{"compound": "Pd2RhTe2", "space_group": "Ibam, #72", "method": "r2SCAN meta-GGA", "DOS at the Fermi level [per eV per atom]": 0.33}
{"compound": "Ta3Nb2W", "space_group": "P21/m, #11", "method": "r2SCAN meta-GGA", "DOS at the Fermi level [per eV per atom]": 1.12}
{"compound": "LaIrSiH", "space_group": "P4/nmm, #129", "method": "r2SCAN meta-GGA", "DOS at the Fermi level [per eV per atom]": 0.39}
{"compound": "ZrPdSi", "space_group": "P21/m, #11", "method": "r2SCAN meta-GGA", "DOS at the Fermi level [per eV per atom]": 0.29}
{"compound": "TaNb2Zn", "space_group": "P4/mmm, #123", "method": "r2SCAN meta-GGA", "DOS at the Fermi level [per eV per atom]": 0.83}
{"compound": "PtTe", "space_group": "R-3m, #166", "method": "r2SCAN+rVV10", "DOS at the Fermi level [per eV per atom]": 0.48}
{"compound": "Sr2ZnSi2", "space_group": "C2/m, #12", "method": "r2SCAN meta-GGA", "DOS at the Fermi level [per eV per atom]": 0.29}
{"compound": "SrLaPt2", "space_group": "P21/m, #11", "method": "r2SCAN meta-GGA", "DOS at the Fermi level [per eV per atom]": 0.48}
{"compound": "Ba3Au2Sb2", "space_group": "C2/m, #12", "method": "r2SCAN+rVV10", "DOS at the Fermi level [per eV per atom]": 0.52}
{"compound": "NiCu2Al3", "space_group": "P4/mmm, #123", "method": "r2SCAN meta-GGA", "DOS at the Fermi level [per eV per atom]": 0.20}
{"compound": "La2Rh2Ga", "space_group": "Cmce, #64", "method": "r2SCAN meta-GGA", "DOS at the Fermi level [per eV per atom]": 0.84}
{"compound": "La2MnGe3", "space_group": "Pmm2, #25", "method": "r2SCAN meta-GGA", "DOS at the Fermi level [per eV per atom]": 0.48}
{"compound": "Ta5Nb2W", "space_group": "Pbam, #55", "method": "r2SCAN meta-GGA", "DOS at the Fermi level [per eV per atom]": 0.97}
{"compound": "MgGa3Al2", "space_group": "Cmmm, #65", "method": "r2SCAN meta-GGA", "DOS at the Fermi level [per eV per atom]": 0.36}
{"compound": "SrFeCoP2", "space_group": "I-4m2", "method": "r2SCAN meta-GGA", "DOS at the Fermi level [per eV per atom]": 0.36}
{"compound": "BaMg2Zn", "space_group": "R3m, #160", "method": "r2SCAN meta-GGA", "DOS at the Fermi level [per eV per atom]": 0.62}
{"compound": "Y2Rh3Ir2B4", "space_group": "Fmmm, #69", "method": "r2SCAN meta-GGA", "DOS at the Fermi level [per eV per atom]": 0.35}
{"compound": "YAl6", "space_group": "P4/nbm", "method": "r2SCAN meta-GGA", "DOS at the Fermi level [per eV per atom]": 0.19}
{"compound": "Pd2Pt4Cu", "space_group": "C2/m, #12", "method": "r2SCAN meta-GGA", "DOS at the Fermi level [per eV per atom]": 1.26}
{"compound": "Sc3Nb3Ru10B4", "space_group": "Amm2", "method": "r2SCAN meta-GGA", "DOS at the Fermi level [per eV per atom]": 0.61}
{"compound": "Hf3Ni12Ga", "space_group": "P4/mmm, #123", "method": "r2SCAN meta-GGA", "DOS at the Fermi level [per eV per atom]": 0.34}
{"compound": "BaY4Ag5", "space_group": "P4/mmm, #123", "method": "r2SCAN meta-GGA", "DOS at the Fermi level [per eV per atom]": 0.70}
{"compound": "Ga2Al5", "space_group": "R-3m, #166", "method": "r2SCAN meta-GGA", "DOS at the Fermi level [per eV per atom]": 0.39}
{"compound": "RuIr3O8", "space_group": "Immm, #71", "method": "r2SCAN meta-GGA", "DOS at the Fermi level [per eV per atom]": 0.42}